Simulation summary

According to r2SCAN+rVV10, Bi2S3 (R-3c) has a volume of the conventional unit cell (hexagonal axes, Z = 6) of 821.4 Å³.
According to optB88-vdW, Ge₃I₈Sn (#156) has a unit-cell volume of 453.6 Å³ and a number of formula units Z of 1.